orthorhombic ZnAlVO4 (Imma) was studied in r²SCAN+U and HSE06, where its static dielectric constant ε_0 equals 9.9.
Within DFT (PBEsol), tetragonal BeZn3Te4 (P-4m2) (-2.4% biaxial strain in the (100) plane) is found to have a static dielectric constant ε_0 of 10.5.